DFT results

Crystal	Space group	Method	Lowest zone-center optical phonon frequency (negative if imaginary) [cm-1]
InAsO4	I41/a	SevenNet-l3i5 (machine-learned potential)	98.67